First-principles data

## tetragonal CoCu2Ba2O2S2 in I4/mmm, No. 139, (1 0 1)-oriented surface, outermost layer a half layer of O, subsurface Ba
r2SCAN results
Δz of surface O (positive away from the slab center): -0.24 Å

## rhombohedral B4N2PAs in R3m, No. 160, under uniaxial strain of -1% in the [0001] direction
HSE06 results
mean transverse strain ε_trans: 0.146 %

## orthorhombic Cu3Rh2Sr in Cmcm, No. 63
r2SCAN results
Rh 4d orbital occupancy per atom: 8.5
E_F-referenced center of mass of the occupied Rh 4d partial DOS: -2.49 eV
Cu 3d orbital occupancy per atom: 9.8
E_F-referenced center of mass of the occupied Cu 3d partial DOS: -2.81 eV

## trigonal TiCrBa2Se6 in P-3m1, No. 164
r2SCAN+rVV10 results
largest phonon frequency in the Brillouin zone: 275 1/cm